DFT results

La₃In₄Ge₂ (space group No. 12) | r²SCAN+SOC | formation energy: -0.70 eV atom⁻¹
YTaN₂ (space group No. 194) | r2SCAN meta-GGA | formation energy: -1.64 eV atom⁻¹
ordered In₀.₅GaAl₀.₅NP (space group No. 6) | r²SCAN+rVV10+SOC | formation energy: -0.40 eV atom⁻¹
SmCuIn₂ (space group No. 139) | r2SCAN meta-GGA | formation energy: -0.47 eV atom⁻¹
Y₂MgAu₃Ga₄ (space group No. 115) | r2SCAN meta-GGA | formation energy: -0.66 eV atom⁻¹
CaCoC (space group No. 2) | r2SCAN meta-GGA | formation energy: -0.06 eV atom⁻¹
NaFeF6 (space group R-3) | vdW-DF-cx (remark: doubtful: it includes the strain energy of another functional's geometry) | formation energy: -2.27 eV atom⁻¹
CsCdSnCl₅ (space group No. 15) | r²SCAN+rVV10 | formation energy: -1.53 eV atom⁻¹